Simulation summary

According to r2SCAN meta-GGA, SmCo2Ge2 in I4/mmm has an elastic constant (C11) of 213 GPa, an elastic constant (C12) of 54.1 GPa, an elastic constant (C13) of 85.1 GPa, an elastic constant (C33) of 191 GPa, an elastic constant (C44) of 82.7 GPa and an elastic constant (C66) of 76.5 GPa. According to r2SCAN meta-GGA, amorphous Mo–Cu–Al (42 at.% Mo, 36 at.% Cu and 22 at.% Al) (remark: a learned potential made the glass; the alloy has partly unmixed; not converged) has a thermopower at 300 K of 1.0 μV/K. At the a dielectric-dependent hybrid + spin-orbit coupling level, the KTaO3/SrTiO3 heterojunction, strained to KTaO3 (001) shows a hole barrier from the first layer into the second of -0.402 eV, a calculated first layer's gap of 3.775 eV and a calculated second layer's gap of 3.371 eV. According to r2SCAN meta-GGA, NiRh2S4 in Imma, no. 74 has a mean Bader basin volume (Ni) of 9.6 Å³, a mean Bader basin volume (Rh) of 15.9 Å³ and a mean Bader basin volume (S) of 18.0 Å³.